Simulation summary

DFT-r2SCAN predicts that PbPdSi(P$_{2}$O$_{7}$)$_{2}$ (P2$_{1}$/m, monoclinic) has a band gap E$_{g}$ neglecting spin-orbit coupling (r2SCAN) of 2.30 eV. DFT-r2SCAN gives NbSe$_{2}$Cl$_{2}$ (P-1, triclinic) a band gap E$_{g}$ neglecting spin-orbit coupling (r2SCAN) of 1.18 eV.